Cs3CuBr5 (Ibam) by r2SCAN+rVV10 -> energy above the convex hull 22 meV/atom, E_coh 3.06 eV atom⁻¹, D_calc 4.22 g/cc
Br7FeSe (#7) by r2SCAN+U+rVV10 -> energy above the convex hull 18 meV/atom, D_calc 3.82 g/cc